{"compound": "orthorhombic GdCrON", "space_group": "Pca21", "method": "DFT-r2SCAN", "cell volume V (16 atoms) [Å³]": 214.9, "volume per atom [Å³]": 13.43}
{"compound": "trigonal LaPt2ZnSi2", "space_group": "P-3m1", "method": "MACE-MPA-0 (machine-learned potential)", "cell volume V (Z = 1) [Å³]": 109.8, "volume per atom [Å³]": 18.30}
{"compound": "half-Heusler TiRuSb", "space_group": "F-43m", "method": "DFT-r2SCAN", "cell volume V [Å³]": 229.9, "number of atoms in the cell": 12}
{"compound": "LaTaO4", "space_group": "P-4m2", "method": "SevenNet-0 (machine-learned potential)", "cell volume V [Å³]": 74.71, "number of formula units Z": 1}
{"compound": "BiPd3O4", "space_group": "Pm-3n", "method": "r2SCAN+rVV10", "cell volume V (16 atoms) [Å³]": 202.1}
{"compound": "Mg4Pt2PdAg", "space_group": "R-3m", "method": "DFT (LDA)", "cell volume V (hexagonal axes) [Å³]": 369.9, "number of atoms in the cell": 24}
{"compound": "tetragonal Ba2Ag4Sn3P", "space_group": "P-4m2", "method": "SevenNet-0 (machine-learned potential)", "cell volume V (Z = 1) [Å³]": 264.6}
{"compound": "Mg2Hg2STe3", "space_group": "Pmm2", "method": "PET-OMat-S (machine-learned potential)", "cell volume V [Å³]": 261.5, "number of formula units Z": 1, "volume per atom [Å³]": 32.69}
{"compound": "monoclinic MoSe2", "space_group": "C2/m", "method": "r2SCAN+rVV10", "cell volume V (Z = 4) [Å³]": 253.1}
{"compound": "orthorhombic CaAgBi", "space_group": "Pnnm", "method": "DFT-r2SCAN", "cell volume V [Å³]": 323.8, "number of formula units Z": 4, "volume per atom [Å³]": 26.98}
{"compound": "Ti6FeCo3Zn2", "space_group": "I4mm", "method": "PET-OMat-S (machine-learned potential)", "cell volume V [Å³]": 334.7, "number of atoms in the cell": 24, "volume per atom [Å³]": 13.95}
{"compound": "orthorhombic Ge2N2O", "space_group": "Imm2", "method": "DFT-PBE", "cell volume V [Å³]": 142.7, "number of atoms in the cell": 10}
{"compound": "trigonal Ti4In2CO", "space_group": "P-3m1", "method": "MACE-MPA-0 (machine-learned potential)", "cell volume V (Z = 1) [Å³]": 119.4}
{"compound": "rutile NbO2", "method": "DFT-PBEsol", "cell volume V (Z = 2) [Å³]": 69.82}
{"compound": "spinel Sn3N4", "method": "PET-MAD-S 1.6+D3(BJ) (machine-learned potential)", "cell volume V (Z = 8) [Å³]": 731.2}
{"compound": "hexagonal PbHgSe2", "space_group": "P-6m2", "method": "rev-vdW-DF2", "cell volume V (Z = 2) [Å³]": 288.4, "volume per atom [Å³]": 36.06}
{"compound": "cubic TiCo3", "space_group": "Fm-3m", "method": "DFT-r2SCAN", "cell volume V [Å³]": 193.2, "number of atoms in the cell": 16, "volume per atom [Å³]": 12.08}
{"compound": "Ba2CoAuN2", "space_group": "Pmmm", "method": "MACE-MPA-0 (machine-learned potential)", "cell volume V [Å³]": 123.7, "number of atoms in the cell": 6}
{"compound": "tetragonal Cd3Zn2SeTe4", "space_group": "I-4m2", "method": "DFT-PBEsol", "cell volume V [Å³]": 606.0, "number of atoms in the cell": 20}
{"compound": "orthorhombic Sb2Se3", "method": "r2SCAN0", "cell volume V (Z = 4) [Å³]": 590.0}
{"compound": "rhombohedral La2Au6Al3", "space_group": "R-3c", "method": "DFT-r2SCAN", "cell volume V (hexagonal axes) [Å³]": 1336, "number of atoms in the cell": 66}
{"compound": "hexagonal SrPdP", "space_group": "P63/mmc", "method": "DFT-HSE06", "cell volume V [Å³]": 132.1, "number of formula units Z": 2, "volume per atom [Å³]": 22.01}
{"compound": "monoclinic Tl2CdTe2", "space_group": "P21/c", "method": "DFT-r2SCAN", "cell volume V [Å³]": 698.0, "number of atoms in the cell": 20, "volume per atom [Å³]": 34.90}
{"compound": "La2Zn5Al3", "space_group": "P-4m2", "method": "PET-OMat-S (machine-learned potential)", "cell volume V [Å³]": 202.5, "number of formula units Z": 1}
{"compound": "orthorhombic CaO3", "space_group": "Aea2", "method": "DFT-r2SCAN", "cell volume V (Z = 4) [Å³]": 194.2}
{"compound": "tetragonal VW2NbSi8", "space_group": "P4/mmm", "method": "LAK", "cell volume V (12 atoms) [Å³]": 164.0}
{"compound": "tetragonal ZrHfGa6", "space_group": "P4/mmm", "method": "SOGGA", "cell volume V (8 atoms) [Å³]": 131.8, "volume per atom [Å³]": 16.47}
{"compound": "tetragonal TiZrO4", "space_group": "I-4m2", "method": "DFT-r2SCAN", "cell volume V [Å³]": 154.8, "number of formula units Z": 2}
{"compound": "tetragonal LaPtBN", "space_group": "P4/nmm", "method": "MACE-MPA-0 (machine-learned potential)", "cell volume V [Å³]": 117.5, "number of formula units Z": 2}
{"compound": "PrSc(BO3)2", "space_group": "R-3", "method": "DFT-r2SCAN", "cell volume V (hexagonal axes) [Å³]": 350.4, "number of atoms in the cell": 30}
{"compound": "orthorhombic PdVSe5", "space_group": "Cmcm", "method": "r2SCAN+rVV10", "cell volume V (Z = 4) [Å³]": 593.3}
{"compound": "monoclinic Cd4Te3Se", "space_group": "Cm", "method": "DFT-r2SCAN", "cell volume V [Å³]": 538.0, "number of formula units Z": 2}